DFT results

G₀W₀@r2SCAN, with spin-orbit coupling where it matters, at 300 K predicts that indium sulfide (In2S3) [R-3c] (start: r²SCAN, carriers: holes) has a G0W0 hole density-of-states effective mass of 3.09 m₀.